DFT-r2SCAN gives VNi₆Ge₆ (vanadium nickel germanide) in P6/mmm a net magnetic moment μ of 0.2 μB per atom.
r2SCAN+rVV10 gives Mo₃S₅Te in P3m1 a lowest optical phonon frequency at Γ (imaginary shown as negative) of 19.73 1/cm.
r2SCAN+rVV10 gives melt-quenched amorphous (Zr₀.₆₉Si₀.₂₅Hf₀.₀₆)O₂ (remark: a learned potential made the glass) a Born effective charge averaged over Hf atoms of 4.97 e, a Born effective charge averaged over O atoms of -2.36 e, a Born effective charge averaged over Si atoms of 3.63 e and a Born effective charge averaged over Zr atoms of 5.08 e.
DFT-r2SCAN gives Cu₂InSe₃ (copper indium selenide) in Cc a formation enthalpy of -0.4 eV atom⁻¹.
r2SCAN+SOC predicts that NaNiPS4 in I4/mcm has a spin splitting ΔEVB of 0.00 meV, a valence-band spin-splitting coefficient α of 0.00 eV Å, a CB spin splitting of 0.00 meV and a conduction-band spin-splitting coefficient α of 0.00 eV Å.
SevenNet-l3i5 (machine-learned potential) gives the Zr-Pt-Ag compound ZrPt₆Ag in Cmmm (Cmmm site ordering) a bulk modulus of 215 GPa.
DFT-r2SCAN predicts that BaAlCuS₃ (barium aluminum copper sulfide) in Cmcm has an a of 3.765 Å, a lattice parameter b of 13.24 Å, a c of 9.681 Å, a D_calc of 4.460 g/cm^3 and an average nearest-neighbour interatomic distance of 2.454 Å.
DFT-r2SCAN gives Sr2CaAmO6 in P21/c a formation energy relative to the convex hull of 0.0 meV atom⁻¹, a cohesive energy of 5.38 eV atom⁻¹, a D_calc of 6.15 g/cm^3 and a formation energy per atom including spin-orbit coupling of -2.969 eV atom⁻¹.
DFT-HSE06 gives Zn₂Ag₃CuSi₂S₈ in P1 (uniaxial strain ε = -1% along [010]) a calculated band gap Eg of 2.6 eV.
DFT-r2SCAN gives the Nb-Co-Pt compound Nb₂CoPt₅ in Amm2 an elastic tensor component C11 of 395 GPa, an elastic tensor component C12 of 160 GPa, an elastic tensor component C13 of 183 GPa, an elastic tensor component C22 of 449 GPa, an elastic tensor component C23 of 170 GPa and an elastic tensor component C33 of 426 GPa.
DFT-r2SCAN gives Zr₂Te (zirconium telluride) in Pnma a formation enthalpy of -0.7 eV atom⁻¹.
DFT-r2SCAN gives the Ni-Ir-Cu-Zn compound Ni₂IrCu₂Zn₂ in C2/m a 3d orbital population per Zn atom (occupied states) of 10 and an occupied Zn 3d band centre relative to EF of -7.60 eV.